First-principles data

| compound | symmetry | functional | result |
|---|---|---|---|
| ν-dysprosium borate | - | r²SCAN0 | cell volume V (Z = 4) 218.0 Å³ |
| F2O5Sb4 | P21/c | r²SCAN+rVV10 | unit cell volume (22 atoms) 387.6 Å³ |
| CPt3 | P6322 | PET-OMat-S (machine-learned potential) | unit cell volume (8 atoms) 109.5 Å³ |
| AuPt2Zn | P4/mmm | DFT-r2SCAN | cell volume V (Z = 1) 61.40 Å³; volume per atom 15.35 Å³ |
| NaHf5Zr4Al6C12Bi2 | P-3m1 | DFT-r2SCAN | conventional cell volume 415.2 Å³; number of formula units Z 1 |
| Al2CoFe | P4/mmm | DFT-r2SCAN | unit cell volume 47.80 Å³; number of atoms in the cell 4 |
| TlV6S8 | P-3 | DFT (LDA) | cell volume (Z = 1) 220.3 Å³; volume per atom 14.69 Å³ |
| SnTiSi2O8 | Cmmm | MACE-MPA-0 (machine-learned potential) | cell volume V 232.4 Å³; number of atoms in the cell 24 |
| gersdorffite-Pca21 (nickel sulfarsenide) | - | DFT-r2SCAN | cell volume V (Z = 4) 182.6 Å³ |
| PbTi2SnO6 | Amm2 | DFT-r2SCAN | conventional cell volume 268.7 Å³; number of atoms in the cell 20 |
| N6Sn3Y2 | C2/m | DFT-r2SCAN | volume of the conventional unit cell 305.6 Å³; number of formula units Z 2 |
| AlNd2Ni4Si3 | P-4m2 | DFT-r2SCAN | conventional cell volume 156.9 Å³; number of formula units Z 1 |